BaAgInTe3 in P2_1/m, No. 11 was studied in r2SCAN+rVV10, where its hole effective mass along the b axis equals 0.25 m_0, its hole effective mass at 4° from the normal to the ab plane equals 1.5 m_0 and its hole effective mass m_h* at 4° from [100] equals 7.6 m_0. Within r2SCAN, from the Fermi surface, Cu3Al4Si4 in Ibam, No. 72 is found to have a ⟨ω_p⟩ of 4.44 eV. Co2GeSi in P2_1, No. 4 was studied in DFT-r2SCAN, where its cell volume per atom equals 11 Å³/atom. Within DFT-PBEsol, NbWSiC3 in P3m1, No. 156 (biaxial ε_∥ = +1.6%, (10-10) plane) is found to have a theoretical E_g of 0.0 eV. Within DFT-HSE06, ZnAlPSe in Pmn2_1, No. 31 is found to have a theoretical E_g of 2.8 eV. Within r2SCAN with HSE06 band edges, interstitial Bi in RbBiCr4O14 in P21/c (in equilibrium with the phases into which the crystal would decompose) (remark: further charges may be stable) is found to have a defect formation energy ΔH_D,q (q = +2, E_F = E_V) of -0.85 eV, a defect formation energy ΔH_D,q (q = +1, E_F = E_V) of 1.04 eV and a defect formation energy ΔH_D,q (q = 0, E_F = E_V) of 3.71 eV. Ag7MgF12 in R-3 was studied in DFT-r2SCAN, where its density of electronic states at ε_F equals 0.29 per eV per atom. TiSbS4 in P2/m, No. 10 was studied in r2SCAN+rVV10, where its mean energy of the filled sulfur 3p states measured from the Fermi level equals -3.02 eV.